With r2SCAN meta-GGA, we obtain for La3MnN5 (I4/mcm) a volume of the conventional unit cell (36 atoms) of 528.1 Å³ and a volume per atom of 14.67 Å³.
With r2SCAN meta-GGA, we obtain for CaFNaO₄SiSr (Fmmm, orthorhombic) a cell volume (Z = 8) of 880.6 Å³.
Calculations on MgO (Fm-3m) with DFT (PBEsol) yield a cell volume V (Z = 4) of 75.91 Å³.
Calculations on MgZnSe2 (Cm) with DFT (PBEsol) yield a unit cell volume of 387.8 Å³ and a number of formula units Z of 4.
Calculations on AgPt₄ (C2/m, monoclinic) with EAM (force field) yield a unit cell volume of 152.3 Å³, a number of formula units Z of 2 and a volume per atom of 15.23 Å³.
With r2SCAN meta-GGA, we obtain for LaPd₂Zn₉ (I4₁/amd, tetragonal) a cell volume of 769.0 Å³ and a number of formula units Z of 4.
Calculations on Mn₅ScV₄ (P4/mmm, tetragonal) with r2SCAN meta-GGA yield a cell volume V (Z = 1) of 146.0 Å³.
With DFT (PBE), we obtain for ordered W₀.₅Mo₀.₅N (P6₃/mmc, hexagonal) a unit cell volume (8 atoms) of 81.51 Å³ and a volume per atom of 10.19 Å³.
With r2SCAN meta-GGA, we obtain for B₁₀Ca₂Ni (Pbam, orthorhombic) a cell volume (26 atoms) of 259.2 Å³.
Calculations on AlAsInP (I4₁md, tetragonal) with DFT (PBEsol) yield a conventional cell volume of 314.0 Å³ and a number of formula units Z of 4.
Calculations on CuSb₂Si (P4/mmm, tetragonal) with DFT (PBE) yield a unit cell volume of 83.41 Å³ and a number of formula units Z of 1.
With r2SCAN meta-GGA, we obtain for B₂Na₃O₁₂V₃ (Cc, monoclinic) a volume of the unit cell of 881.6 Å³ and a number of atoms in the cell of 80.